Simulation summary

We ran r2SCAN meta-GGA on Ca2Cu3ZnSn4 (space group P-4m2) and found that its calcium 3d density of states at the Fermi energy per eV per calcium atom is 0.24, its copper 3d density of states at the Fermi energy per eV per copper atom is 0.11, its zinc 3d density of states at the Fermi energy per eV per zinc atom is 0.013, its tin 5s density of states at the Fermi energy per eV per tin atom is 0.049 and its tin 5p density of states at the Fermi energy per eV per tin atom is 0.46.